DFT results

r2SCAN meta-GGA run on non-crystalline cobalt-aluminum-silicon-boron (60 at.% Co, 19 at.% Al, 7 at.% Si and 14 at.% B) (remark: a learned potential made the glass) finished: vibrational entropy S_vib at 300 K = 2.91 k_B per atom, zero-point energy = 50.2 meV/atom